DFT results

According to HSE06 hybrid DFT, InPd2F8 (C2/m) (ε_[010] = +0.5%, uniaxial) has a volume of 14 Å³ per atom.

At the rVV10 level, ZnCu2Mg3O6 (Pm) shows a volume of 12 Å³ per atom.